Computed values

Compound	Space group	Functional	Result
Pnnm RuP2(101) on R-3m LiCoO2(10-14)	-	r2SCAN+rVV10 with HSE06 band edges	valence offset (film less substrate) 1.73 eV; conduction offset (film less substrate) -1.48 eV
RbH2I	Pmmn	hybrid DFT (HSE06)	calculated least direct gap 5.59 eV; calculated band gap with spin-orbit coupling 5.31 eV; calculated least direct gap with spin-orbit coupling 5.31 eV
C10H8I2N2Zn	C2/c	r2SCAN+rVV10	formation energy -0.10 eV/atom
Bi2NiTi4	I4/mcm	DFT (r2SCAN)	field gradient Vzz (Ti) 2.98 ×10²¹ V/m²; field gradient's asymmetry (Ti) 0.39; quadrupole coupling size (Ti) 17.8 MHz; highest NQR line (Ti) 3.75 MHz; field gradient Vzz (Ni) 2.07 ×10²¹ V/m²; field gradient's asymmetry (Ni) 0.00